compound & space group & system & method & remark & result \\
\hline
Sc6GeS5 & C2/m, #12 & - & HSE12s & - & calculated electronic band gap 0.00 eV \\
BaWO4 & C2/c, #15 & Ir-on-W substitution, sublattice concentration 1/4 & r2SCAN+rVV10 & - & substitution energy E_sub 8.59 eV \\
SrNb4O11 & P6_322, #182 & - & r2SCAN shifted to the HSE06 gap & - & RI (long-wavelength limit) 2.24; ion-clamped dielectric constant 5.02; optical constant n at 589 nm 2.32; long-wavelength birefringence 0.078; Δn at 589 nm 0.088; V_d 20 \\
K7AuH5 & Cmcm & - & r2SCAN+rVV10 & - & plasma frequency ω_p 1.75 eV; rms band velocity at the Fermi level 3.13 ×10⁵ m/s; electrical resistivity times electron MFP 54.6 ×10⁻¹⁶ Ω m²; smallest principal plasma frequency 0.48 eV; largest principal plasma frequency 2.23 eV; best-axis ρλ 31.6 ×10⁻¹⁶ Ω m² \\
Ni & Fm-3m & - & DFT (r2SCAN) & - & reflectivity (450 nm) 71 %; reflectivity (550 nm) 69 %; reflectivity (633 nm) 68 %; reflectivity (650 nm) 69 % \\
SnGe7Te8 & R3m & F on Te's site, site 9b at 0.16 0.84 0.59 & r2SCAN+rVV10 with HSE06 band edges & further charges may be stable & zero-phonon line energy E_ZPL for capture of an electron by the defect with charge -2 0.28 eV; d_FC (electron capture, initial charge state -2) 0.24 eV; avg. phonon energy (e⁻ capture at q = -2) 6 meV; lower-bound Huang-Rhys factor for capture of an electron by the defect with charge -2 36.8; classical CC-diagram barrier to nonradiative electron trapping by a defect of charge -2 0.00 eV \\
AuBrF2 & C2/m & - & r2SCAN+rVV10 & - & effective mass of electrons 0.84 m_0 \\
Ba2Pt5Si & I4mm, #107 & - & DFT (r2SCAN) & - & shortest Pt–Si bond length 2.36 angstrom; shortest Ba–Pt bond length 3.00 angstrom \\